Simulation summary

With PBEsol, we obtain for BaPdSi in P213 a unit cell volume (12 atoms) of 293.5 Å³ and a volume per atom of 24.46 Å³.
With r2SCAN+rVV10, we obtain for FePS$_{3}$ in C2/m, No. 12 a unit cell volume of 388.0 Å³ and a number of formula units Z of 4.
Calculations on Ga$_{3}$In$_{3}$NP$_{4}$As in P1, No. 1 with PBEsol yield a unit cell volume (12 atoms) of 254.0 Å³.
Calculations on Pb3O4 in P21/c with r2SCAN+rVV10 yield a unit cell volume of 256.1 Å³ and a number of formula units Z of 2.